{"compound": "rutile VO2", "system": "+0.75% shear deformation between [110] and [001]", "method": "HSE", "magnetic moment [μ_B/atom]": 0.33}
{"compound": "C6H16CoN10O8", "space_group": "P-1", "method": "r²SCAN+rVV10", "magnetic moment [μ_B/atom]": 0.07}